Calculated properties

We ran PBEsol on Pb3NAs (Pnma, orthorhombic) and found that its cell volume is 468.7 Å³, its number of formula units Z is 4 and its volume per atom is 23.43 Å³.